WInO4 (tungsten indium oxide) in P-3m1, ε_biax = -3% in the (10-10) plane, all other strains zero | DFT-PBEsol | mean electron mass: 1.80 m_e